According to r2SCAN, quasi-harmonic to first order, AlCuHg2S4 (space group I-4, No. 82) has a mean linear thermal expansion coefficient at 300 K from r2SCAN of 7.6 ppm/K, an average linear thermal expansion coefficient from 300 to 1000 K calculated with r2SCAN of 8.5 ppm/K, a Grüneisen γ (300 K, r²SCAN) of 0.929 and a r2SCAN thermal pressure coefficient at 300 K of 1.59 MPa/K.